First-principles data

rhombohedral FeRb2Te3O12 [R-3m]
functional: r2SCAN
mean Bader basin volume (Rb): 27.0 Å³
mean Bader basin volume (Fe): 6.7 Å³
mean Bader basin volume (Te): 8.5 Å³
mean Bader basin volume (O): 14.1 Å³

orthorhombic Pt3PdV2 [Pmm2]
functional: r2SCAN
mean Bader basin volume (V): 9.6 Å³
mean Bader basin volume (Pd): 15.4 Å³
mean Bader basin volume (Pt): 17.5 Å³

ZnGa4Al5 [Pmmm]
functional: r2SCAN
mean Bader basin volume (Zn): 17.0 Å³
mean Bader basin volume (Ga): 18.8 Å³
mean Bader basin volume (Al): 14.1 Å³

rhombohedral NiScGe2 [R-3m]
functional: r2SCAN
mean Bader basin volume (Sc): 11.5 Å³
mean Bader basin volume (Ni): 13.7 Å³
mean Bader basin volume (Ge): 19.6 Å³

orthorhombic PtPd3Ti4 [Pmmm]
functional: r2SCAN
mean Bader basin volume (Ti): 10.4 Å³
mean Bader basin volume (Pd): 20.5 Å³
mean Bader basin volume (Pt): 22.7 Å³

orthorhombic Ti2InF8 [Immm]
functional: r2SCAN+U
mean Bader basin volume (In): 28.2 Å³
mean Bader basin volume (Ti): 8.3 Å³
mean Bader basin volume (F): 16.9 Å³

rhombohedral Al4Hf3C6 [R-3m]
functional: r2SCAN
mean Bader basin volume (Hf): 11.2 Å³
mean Bader basin volume (Al): 4.3 Å³
mean Bader basin volume (C): 17.4 Å³

C16H16CuN2O10 [P-1]
functional: r2SCAN+rVV10
mean Bader basin volume (N): 6.7 Å³
mean Bader basin volume (H): 5.7 Å³
mean Bader basin volume (Cu): 9.0 Å³
mean Bader basin volume (C): 9.4 Å³
mean Bader basin volume (O): 15.3 Å³